r2SCAN meta-GGA gives Sc2GaAl2N5 (space group R-3m) a cell volume V (hexagonal axes) of 291.9 Å³, a number of formula units Z of 3 and a volume per atom of 9.731 Å³.

DFT (PBE) predicts that KNaNb$_{2}$O$_{6}$ (potassium sodium niobate) (space group R3m) has a unit cell volume (hexagonal axes) of 391.9 Å³ and a number of atoms in the cell of 30.

B3LYP predicts that Be1 Ca1 P4 Sn2 (space group I$\bar{4}$) has a unit cell volume (Z = 2) of 399.7 Å³ and a volume per atom of 24.98 Å³.

rigid-ion Morse (force field) predicts that SnGeO4 (space group P21/c) has a unit cell volume of 119.9 Å³ and a number of formula units Z of 2.

DFT (PBEsol) predicts that Al4 Pd1 Si1 (space group I4$_{1}$/amd) has a unit cell volume (Z = 4) of 415.5 Å³.

HSE06 hybrid DFT gives CsZnTlF4 (space group I4mm) a volume of the unit cell of 264.8 Å³ and a number of atoms in the cell of 14.

MACE-MPA-0 (machine-learned potential) gives TaNbSb2 (space group Imm2) a conventional cell volume of 172.2 Å³, a number of formula units Z of 2 and a volume per atom of 21.52 Å³.

r2SCAN meta-GGA predicts that Al1 Ho1 Pt1 (space group Pnma) has a volume of the conventional unit cell (12 atoms) of 231.2 Å³.

vdW-DF-C09 predicts that Cs1 N2 Sb1 (space group Fd$\bar{3}$m) has a unit cell volume (Z = 8) of 732.8 Å³ and a volume per atom of 22.90 Å³.

rev-vdW-DF2 predicts that Ga2 K1 Na1 Te4 (space group I422) has a cell volume of 481.8 Å³ and a number of formula units Z of 2.

r2SCAN meta-GGA gives Ag5 In5 Sr2 (space group Pmmm) a cell volume V of 286.7 Å³, a number of formula units Z of 1 and a volume per atom of 23.89 Å³.

DFT (PBEsol) gives Pb3 S1 Te2 (space group I4/mmm) a volume of the conventional unit cell (12 atoms) of 371.7 Å³.

DFT (PBE) predicts that Nb4 Si5 V2 (space group Ibam) has a volume of the unit cell (44 atoms) of 653.4 Å³.

PET-OMat-S (machine-learned potential) predicts that Al13Os4 (space group C2/m) has a cell volume of 529.2 Å³ and a number of formula units Z of 2.

DFT (PBE) predicts that Cl1 F2 Na1 (space group I$\bar{4}$m2) has a unit cell volume of 193.3 Å³ and a number of atoms in the cell of 8.

r2SCAN meta-GGA gives ZnGa3Al2As6 (space group P31m) a unit cell volume of 272.5 Å³ and a number of atoms in the cell of 12.